Q: What does DFT-r2SCAN give for Pt4GeSi (P4/mmm)?
A: The principal component of the electric field gradient at the germanium site is -2.46 ×10²¹ V/m², the η_Q(Ge) is 0.00, the abs(C_Q) for Ge is 11.6 MHz, the highest pure quadrupole resonance frequency of germanium is 1.94 MHz, the principal component of the electric field gradient at the silicon site is -0.87 ×10²¹ V/m² and the η_Q(Si) is 0.00.